Simulation summary

According to r2SCAN, FeSi$_{4}$P$_{4}$ (P1, #1) has a phonon cutoff frequency of 530 cm^-1, a highest LO phonon frequency at Γ of 530 cm^-1, a DOS-weighted average phonon frequency ω$_{av}$ of 334 cm^-1, a Debye temperature from the first moment of the phonon density of states of 641 K, a max. phononic bandgap width of 0 cm^-1 and a vibrational zero-point energy of 62.1 meV per atom.
According to r2SCAN, EuIrP (P213) has a phonon cutoff frequency of 430 cm^-1, a DOS-weighted average phonon frequency ω$_{av}$ of 182 cm^-1, a Debye temperature from the first moment of the phonon density of states of 349 K, a max. phononic bandgap width of 141 cm^-1, a vibrational zero-point energy of 33.8 meV per atom and a specific heat c$_{v}$ at 298 K of 0.183 J/(g K).
According to r2SCAN, ZnCaO$_{2}$ (Pna2$_{1}$, #33) has a phonon cutoff frequency of 614 cm^-1, a highest LO phonon frequency at Γ of 614 cm^-1, a DOS-weighted average phonon frequency ω$_{av}$ of 302 cm^-1, a Debye temperature from the first moment of the phonon density of states of 579 K, a max. phononic bandgap width of 15 cm^-1 and a vibrational zero-point energy of 56.2 meV per atom.
At the r2SCAN+rVV10 level, ZrSnSe4 (Imm2) shows a phonon cutoff frequency of 304 cm^-1, a highest LO phonon frequency at Γ of 298 cm^-1, a DOS-weighted average phonon frequency ω$_{av}$ of 138 cm^-1, a Debye temperature from the first moment of the phonon density of states of 264 K, a max. phononic bandgap width of 49 cm^-1 and a vibrational zero-point energy of 25.6 meV per atom.
According to r2SCAN, ordered Ba$_{0.8}$Sr$_{0.2}$F$_{2}$ (I4/m, #87) has a phonon cutoff frequency of 349 cm^-1, a highest LO phonon frequency at Γ of 349 cm^-1, a DOS-weighted average phonon frequency ω$_{av}$ of 187 cm^-1, a Debye temperature from the first moment of the phonon density of states of 359 K, a max. phononic bandgap width of 34 cm^-1 and a vibrational zero-point energy of 34.8 meV per atom.
At the r2SCAN level, ZrHf$_{2}$Ca$_{3}$N$_{6}$ (C2/m, #12) shows a phonon cutoff frequency of 644 cm^-1, a DOS-weighted average phonon frequency ω$_{av}$ of 334 cm^-1, a Debye temperature from the first moment of the phonon density of states of 641 K, a max. phononic bandgap width of 0 cm^-1, a vibrational zero-point energy of 62.1 meV per atom and a specific heat c$_{v}$ at 298 K of 0.363 J/(g K).
According to r2SCAN, double perovskite ScCa$_{2}$SbO$_{6}$ has a phonon cutoff frequency of 753 cm^-1, a highest LO phonon frequency at Γ of 752 cm^-1, a DOS-weighted average phonon frequency ω$_{av}$ of 351 cm^-1, a Debye temperature from the first moment of the phonon density of states of 673 K, a max. phononic bandgap width of 84 cm^-1 and a vibrational zero-point energy of 65.3 meV per atom.
At the r2SCAN level, BiGeSbO$_{6}$ (P$\bar{3}$1c, #163) shows a phonon cutoff frequency of 713 cm^-1, a DOS-weighted average phonon frequency ω$_{av}$ of 372 cm^-1, a Debye temperature from the first moment of the phonon density of states of 714 K, a max. phononic bandgap width of 0 cm^-1, a vibrational zero-point energy of 69.3 meV per atom and a specific heat c$_{v}$ at 298 K of 0.335 J/(g K).
According to r2SCAN, Ag$_{4}$SO$_{4}$Te (P2$_{1}$3, #198) has a phonon cutoff frequency of 1140 cm^-1, a highest LO phonon frequency at Γ of 1140 cm^-1, a DOS-weighted average phonon frequency ω$_{av}$ of 298 cm^-1, a Debye temperature from the first moment of the phonon density of states of 572 K, a max. phononic bandgap width of 339 cm^-1 and a vibrational zero-point energy of 55.5 meV per atom.
According to r2SCAN, Ag2InGaS4 (I-4) has a phonon cutoff frequency of 368 cm^-1, a highest LO phonon frequency at Γ of 368 cm^-1, a DOS-weighted average phonon frequency ω$_{av}$ of 182 cm^-1, a Debye temperature from the first moment of the phonon density of states of 350 K, a max. phononic bandgap width of 36 cm^-1 and a vibrational zero-point energy of 33.9 meV per atom.
At the r2SCAN level, TiPdMnSe$_{4}$ (Cm, #8) shows a phonon cutoff frequency of 299 cm^-1, a DOS-weighted average phonon frequency ω$_{av}$ of 143 cm^-1, a Debye temperature from the first moment of the phonon density of states of 274 K, a max. phononic bandgap width of 14 cm^-1, a vibrational zero-point energy of 26.6 meV per atom and a specific heat c$_{v}$ at 298 K of 0.318 J/(g K).
According to r2SCAN, RbHSO$_{4}$ (rubidium bisulfate) (P2$_{1}$/c, #14) has a phonon cutoff frequency of 3021 cm^-1, a highest LO phonon frequency at Γ of 3021 cm^-1, a DOS-weighted average phonon frequency ω$_{av}$ of 619 cm^-1, a Debye temperature from the first moment of the phonon density of states of 1187 K, a max. phononic bandgap width of 1550 cm^-1 and a vibrational zero-point energy of 115.1 meV per atom.
At the r2SCAN level, LaSi$_{3}$N$_{5}$ (P2$_{1}$2$_{1}$2$_{1}$, #19) shows a phonon cutoff frequency of 1218 cm^-1, a highest LO phonon frequency at Γ of 1218 cm^-1, a DOS-weighted average phonon frequency ω$_{av}$ of 536 cm^-1, a Debye temperature from the first moment of the phonon density of states of 1029 K, a max. phononic bandgap width of 30 cm^-1 and a vibrational zero-point energy of 99.7 meV per atom.
According to r2SCAN+rVV10, ZnSr$_{2}$As$_{2}$ (Cmc2$_{1}$, #36) has a phonon cutoff frequency of 223 cm^-1, a highest LO phonon frequency at Γ of 223 cm^-1, a DOS-weighted average phonon frequency ω$_{av}$ of 129 cm^-1, a Debye temperature from the first moment of the phonon density of states of 248 K, a max. phononic bandgap width of 0 cm^-1 and a vibrational zero-point energy of 24.0 meV per atom.
At the r2SCAN level, Al$_{2}$CaSiN$_{4}$ (Pmn2$_{1}$, #31) shows a phonon cutoff frequency of 971 cm^-1, a highest LO phonon frequency at Γ of 971 cm^-1, a DOS-weighted average phonon frequency ω$_{av}$ of 499 cm^-1, a Debye temperature from the first moment of the phonon density of states of 957 K, a max. phononic bandgap width of 0 cm^-1 and a vibrational zero-point energy of 92.8 meV per atom.
At the r2SCAN level, PtNi$_{2}$Si$_{4}$ (R$\bar{3}$m, #166) shows a phonon cutoff frequency of 423 cm^-1, a DOS-weighted average phonon frequency ω$_{av}$ of 249 cm^-1, a Debye temperature from the first moment of the phonon density of states of 478 K, a max. phononic bandgap width of 0 cm^-1, a vibrational zero-point energy of 46.3 meV per atom and a specific heat c$_{v}$ at 298 K of 0.359 J/(g K).